Within GGA-PBEsol, Ga3YN4 (P-43m) is found to have a unit cell volume (Z = 1) of 102.9 Å³ and a volume per atom of 12.86 Å³.

CdSeO4 (Pmn21) was studied in r²SCAN, where its unit cell volume (Z = 2) equals 162.2 Å³.

RhSn2 (I4/mcm) was studied in r²SCAN, where its volume of the unit cell (Z = 4) equals 236.4 Å³.

LiRh2Mg (Fm-3m) was studied in GAM, where its volume of the unit cell (16 atoms) equals 233.3 Å³.

ZrNbBi (I4/mmm) was studied in r²SCAN, where its conventional cell volume (12 atoms) equals 269.8 Å³.

Sc2Cu2Si3 (Cmcm) was studied in r²SCAN, where its volume of the conventional unit cell equals 428.7 Å³ and its number of atoms in the cell equals 28.

Cu2SiSe3 (Cc) was studied in r2SCAN+rVV10, where its unit cell volume equals 489.4 Å³ and its number of formula units Z equals 4.

Within GGA-PBE, InGaAl2P4 (Pm) is found to have a unit cell volume of 177.1 Å³ and a number of formula units Z of 1.

CaMg2Hf9N3 (P-3m1) was studied in GGA-PBEsol, where its unit-cell volume equals 266.6 Å³ and its number of formula units Z equals 1.

Zr3MoSi4 (Pm) was studied in PET-OMat-S (machine-learned potential), where its unit-cell volume (Z = 1) equals 134.2 Å³.

Sc2In2Al3N7 (Cm) was studied in PET-OMAD-S (machine-learned potential), where its unit cell volume equals 292.0 Å³ and its number of atoms in the cell equals 28.

Within GGA-PBEsol, Pb2CdNSb (P4/mmm) is found to have a volume of the conventional unit cell of 117.0 Å³ and a number of formula units Z of 1.

CsRa2LuS4 (Cmmm) was studied in r2SCAN+rVV10, where its conventional cell volume (16 atoms) equals 505.6 Å³.

Ca2AlO3Cl (P4/nmm) was studied in PBE0, where its volume of the unit cell (14 atoms) equals 199.8 Å³ and its volume per atom equals 14.27 Å³.

MgHg2Se2S (P1) was studied in PET-MAD-S 1.6 (machine-learned potential), where its unit cell volume equals 327.9 Å³ and its number of atoms in the cell equals 12.

Within vdW-DF2, HfSnSe4 (P2/m) is found to have a cell volume V (Z = 1) of 175.9 Å³ and a volume per atom of 29.32 Å³.